DFT results

compound; space group; system; method; result; lab value
4H-SiC; -; P = 5 GPa; HSE; calculated minimum direct band gap 4.459 eV; SiC (3C, F-43m) at ambient pressure: smallest direct gap = 6.0 eV (298 K)
YTeBr; Pmmn; +2% biaxial strain in the (001) plane, other dimensions held; HSE06+D3; "calculated minimum direct band gap 2.412 eV; strain energy per atom 7.132 meV/atom; average in-plane stress (σxx + σyy)/2 (tensile > 0) 1.592 GPa"; -
Al2SSe2; No. 9; -2% equibiaxial strain in (010); DD-r2SCANH; calculated minimum direct band gap 4.500 eV; -
Rb2TeSeS4; No. 1; uniaxial ε_[001] = +2.4%, ε⊥ = 0; r2SCAN+D3(BJ)-ATM; calculated minimum direct band gap 1.417 eV; -
C2As2F12N2Te4; No. 14; -; HISS; calculated minimum direct band gap 2.146 eV; -
Ti2Au2AlIn; P-4m2; -; WC; calculated minimum direct band gap 0.554 eV; -
Mg2InNbO6; No. 146; -; HISS; "calculated minimum direct band gap 6.063 eV; hole effective mass (harmonic mean over directions) 1.660 m0"; -
Sc5Al3N8; No. 166; -; r²SCAN; calculated minimum direct band gap 1.963 eV; -
C4H11NO2; No. 14; P = 4.5 GPa; r2SCAN+D3(BJ); calculated minimum direct band gap 6.036 eV; -
Zn2PbSiN4; No. 6; -; HSE12; calculated minimum direct band gap 0.737 eV; -
LiTlCl2; Cmcm; +3% biaxial strain in the (010) plane; sX-LDA; calculated minimum direct band gap 4.280 eV; -
Hg3STe2 (0 1 0) surface; No. 44; film thickness 20.1 Å; HSE; calculated minimum direct band gap 0.512 eV; -